## BaSrZr2O6 (space group Pmm2)
GGA-PBEsol results
cell volume: 144.0 Å³
number of formula units Z: 1
volume per atom: 14.40 Å³

## InSiI5 (space group P21/m)
r2SCAN+rVV10 results
volume of the unit cell (Z = 2): 565.7 Å³

## LaAgCoGe₂ (space group No. 119)
GGA-PBEsol results
unit cell volume: 185.0 Å³
number of atoms in the cell: 10

## RbMg₄Sb₃ (space group No. 123)
PBE0 results
conventional cell volume (8 atoms): 250.2 Å³

## Ni₃CuO (space group No. 221)
GGA-PBEsol results
cell volume V: 51.58 Å³
number of atoms in the cell: 5
volume per atom: 10.32 Å³

## CsRbS (space group No. 129)
r2SCAN+rVV10 results
cell volume (Z = 2): 245.5 Å³
volume per atom: 40.92 Å³

## CuAuZnGeS4 (space group I-4)
r²SCAN results
unit cell volume: 316.8 Å³
number of formula units Z: 2
volume per atom: 19.80 Å³

## KRbMg₂As₂ (space group No. 99)
PBEsol+D3 results
unit cell volume (6 atoms): 161.0 Å³